First-principles data

Formula & Theory & Remark & Result \\
\hline
trigonal Hf$_{2}$N$_{2}$S(0001) covered by orthorhombic indium(I) bromide (111) & r2SCAN+rVV10 & - & work of interfacial separation 0.55 J/m2; shortest film–substrate distance 2.38 Å; interface dipole potential step ΔV -0.49 eV \\
PbFCl-type NdSF(001) covered by cubic magnesium ditelluride (110) & r2SCAN+rVV10 & - & work of interfacial separation 0.337 J/m2; shortest film–substrate distance 2.68 Å; interface dipole potential step ΔV 0.142 eV \\
antifluorite magnesium silicide (111) covered by C15 YRh$_{2}$(111) & r2SCAN+rVV10 & this method failed a lab check: work of separation & work of interfacial separation 2.69 J/m2 \\
orthorhombic barium titanate (010) covered by tetragonal silver aluminum sulfide (101) & r2SCAN+rVV10 & - & work of interfacial separation 1.16 J/m2; shortest film–substrate distance 1.78 Å; interface dipole potential step ΔV 2.56 eV \\
orthorhombic CsS(011) covered by trigonal tellurium(10-10) & r2SCAN+rVV10 & - & work of interfacial separation 0.356 J/m2; shortest film–substrate distance 3.13 Å; interface dipole potential step ΔV 1.45 eV \\
PbFCl-type NdSF(001) covered by monoclinic neodymium disulfide (100) & r2SCAN+rVV10 & - & work of interfacial separation 1.45 J/m2; shortest film–substrate distance 2.92 Å; interface dipole potential step ΔV -0.104 eV \\
orthorhombic titanium monosilicide (210) covered by C15 YNi$_{2}$(100) & r2SCAN+rVV10 & - & work of interfacial separation 3.23 J/m2; shortest film–substrate distance 2.26 Å; Φ(film) − Φ(substrate) -0.468 eV \\
Pnma YScO3(110) on P63/mmc WS2(0001) & r2SCAN+rVV10 & - & work of interfacial separation 0.391 J/m2; shortest film–substrate distance 2.99 Å; interface dipole potential step ΔV -0.158 eV \\
cubic lead titanate (100) covered by cubic gallium phosphide (100) & r2SCAN+rVV10 & - & work of interfacial separation 1.34 J/m2; shortest film–substrate distance 1.87 Å; interface dipole potential step ΔV 0.547 eV \\
tetragonal magnesium fluoride (101) covered by hexagonal molybdenum disulfide (0001) & r2SCAN+rVV10 & - & work of interfacial separation 0.290 J/m2; shortest film–substrate distance 2.98 Å; interface dipole potential step ΔV -0.0647 eV \\
hexagonal nickel antimonide (10-10) covered by cubic hafnium nitride (100) & r2SCAN+rVV10 & - & work of interfacial separation 1.62 J/m2; shortest film–substrate distance 2.86 Å; Φ(film) − Φ(substrate) -2.56 eV \\
tetragonal germanium dioxide (110) covered by hexagonal lanthanum(0001) & r2SCAN+rVV10 & this method failed a lab check: work of separation & work of interfacial separation 2.85 J/m2 \\
P21/c HfO2(10-1) on R-3m RbSmSe2(10-11) & r2SCAN+rVV10 & - & work of interfacial separation 0.89 J/m2; shortest film–substrate distance 2.30 Å; interface dipole potential step ΔV 1.15 eV \\
cubic scandium nitride (100) covered by α2-Ti$_{3}$Al(10-10) & r2SCAN+rVV10 & this method failed a lab check: work of separation & work of interfacial separation 2.10 J/m2 \\
tetragonal bismuth oxybromide (001) covered by tetragonal AlGaAs$_{2}$(001) [zincblende (100)] & r2SCAN+rVV10 & - & work of interfacial separation 0.36 J/m2; shortest film–substrate distance 3.13 Å \\
hexagonal manganese telluride (10-10) covered by fcc gold(111), coincidence cell 2 & r2SCAN+rVV10 & this method failed a lab check: work of separation & work of interfacial separation 0.955 J/m2 \\
orthorhombic BaPdS$_{2}$(010) covered by zinc-blende beryllium telluride (110) & r2SCAN+rVV10 & - & work of interfacial separation 0.436 J/m2; shortest film–substrate distance 2.17 Å; interface dipole potential step ΔV 2.33 eV \\
cubic TiW(100) [bcc (100)] covered by tetragonal zirconium silicon selenide (001) & r2SCAN+rVV10 & - & work of interfacial separation 1.80 J/m2; shortest film–substrate distance 2.44 Å; Φ(film) − Φ(substrate) 1.10 eV \\
rhombohedral antimony telluride (0001) covered by trigonal MgAl$_{2}$C$_{2}$(0001) & r2SCAN+rVV10 & - & work of interfacial separation 0.47 J/m2; shortest film–substrate distance 2.90 Å \\
cubic lead titanate (110) covered by rhombohedral boron subarsenide (01-12) & r2SCAN+rVV10 & - & work of interfacial separation 3.00 J/m2; shortest film–substrate distance 1.43 Å; interface dipole potential step ΔV 1.04 eV \\
tetragonal pentamolybdenum trisilicide (101) covered by monoclinic molybdenum dioxide (100), coincidence cell 2 & r2SCAN+rVV10 & - & work of interfacial separation 2.42 J/m2; shortest film–substrate distance 1.76 Å; Φ(film) − Φ(substrate) -0.351 eV \\
cubic gallium nitride (110) covered by tetragonal Ca$_{4}$Sb$_{2}$O(001) & r2SCAN+rVV10 & - & work of interfacial separation 1.60 J/m2; shortest film–substrate distance 2.30 Å; interface dipole potential step ΔV -0.78 eV \\
hexagonal aluminum nitride (10-10) covered by orthorhombic dinickel germanide (001) & r2SCAN+rVV10 & this method failed a lab check: work of separation & work of interfacial separation 2.56 J/m2 \\
rhombohedral thallium antimony telluride (10-11) covered by cubic niobium monoxide (100) & r2SCAN+rVV10 & this method failed a lab check: work of separation & work of interfacial separation 2.22 J/m2 \\
anti-anatase-structured dimolybdenum nitride (001)/iridium(001) interface & r2SCAN+rVV10 & this method failed its lab check & work of separation (WoS) 4.85 J/m2; metal–substrate work of adhesion W$_{a}$ (not exceeding 2σ_metal) 4.85 J/m2; contact angle θ 69 deg \\
ilmenite-type calcium stannate (0001) covered by fcc platinum(111) & r2SCAN+rVV10 & this method failed a lab check: work of separation & work of interfacial separation 0.740 J/m2 \\
tetragonal barium orthostannate (001) covered by hexagonal molybdenum mononitride (10-10) & r2SCAN+rVV10 & this method failed a lab check: work of separation & work of interfacial separation 0.832 J/m2 \\
Immm Ti3B4(001) on F-43m YNiBi(110) & r2SCAN+rVV10 & this method failed a lab check: work of separation & work of interfacial separation 2.35 J/m2 \\
Fm-3m Au(100) on Fm-3m CsF(100) & r2SCAN+rVV10 & this method failed a lab check: work of separation & work of interfacial separation 0.33 J/m2 \\
cubic calcium oxide (100) covered by orthorhombic scandium monosilicide (001), coincidence cell 2 & r2SCAN+rVV10 & this method failed a lab check: work of separation & work of interfacial separation 0.814 J/m2 \\
tetragonal Nb$_{3}$B$_{2}$(110) covered by NaCl-type ThGe(100) & r2SCAN+rVV10 & - & work of interfacial separation 3.13 J/m2; shortest film–substrate distance 2.41 Å; Φ(film) − Φ(substrate) -0.88 eV \\
hafnium oxide (100) (polar orthorhombic hafnia type)/CuZn(110) interface & r2SCAN+rVV10 & this method failed a lab check: a work of adhesion's change between two substrates & work of separation (WoS) 0.920 J/m2; metal–substrate work of adhesion W$_{a}$ (not exceeding 2σ_metal) 0.923 J/m2; contact angle θ 115 deg \\